Task: estimate the DFT (r2SCAN) result for Al3 Pt1 (#63).
Answer: reflectivity (450 nm) 59 %, reflectivity (550 nm) 57 %, reflectivity (633 nm) 60 % and reflectivity (650 nm) 61 %

Q: What does DFT (r2SCAN) give for Al3 Ti1 V2 (#65)?
A: The intraband plasma frequency is 3.12 eV, the √⟨v_F²⟩ is 3.38 ×10⁵ m/s, the figure of merit ρ$_{0λ}$ is 18.6 ×10⁻¹⁶ Ω m², the lowest Drude plasma frequency is 2.13 eV, the maximum Drude plasma frequency is 3.93 eV and the product of resistivity and electron mean free path along the most favourable axis is 12.7 ×10⁻¹⁶ Ω m².